Task: estimate the r2SCAN+rVV10 result for CaLa2Te2 (P4/mbm).
Answer: unit cell volume (Z = 2) 321.1 Å³ and volume per atom 32.11 Å³

Q: What does r2SCAN give for scheelite-type sodium perrhenate?
A: The conventional cell volume is 329.6 Å³, the number of formula units Z is 4 and the volume per atom is 13.73 Å³.

Task: estimate the LDA result for Sr2GeS3 (C2/c).
Answer: unit-cell volume 575.3 Å³ and number of formula units Z 4

Q: What does GFN1-xTB (tight binding) give for zinc-blende InP (F-43m)?
A: The cell volume is 213.3 Å³ and the number of formula units Z is 4.

Task: estimate the HSE06 result for BaBi4Nb4O18Pb (Amm2).
Answer: unit cell volume (56 atoms) 805.8 Å³

Q: What does PET-OMat-S (machine-learned potential) give for CoF6Tl (R-3)?
A: The cell volume (hexagonal axes) is 326.1 Å³ and the number of formula units Z is 3.

Task: estimate the r2SCAN result for AgKTe2 (P4/mbm).
Answer: cell volume V (8 atoms) 273.4 Å³

Task: estimate the rev-vdW-DF2 result for CdZnTe2 (P3m1).
Answer: unit cell volume 131.1 Å³, number of formula units Z 1 and volume per atom 32.78 Å³

Task: estimate the r2SCAN result for As5Ni3Si (Pmn21).
Answer: volume of the conventional unit cell 285.5 Å³ and number of formula units Z 2

Q: What does PBEsol give for Co2NiSi6 (I4/mmm)?
A: The conventional cell volume is 226.6 Å³ and the number of atoms in the cell is 18.

Q: What does rev-vdW-DF2 give for Br2O2SnSr (P4mm)?
A: The unit cell volume (Z = 1) is 124.7 Å³.

Task: estimate the RPBE result for In2NP (P3m1).
Answer: volume of the conventional unit cell (4 atoms) 87.95 Å³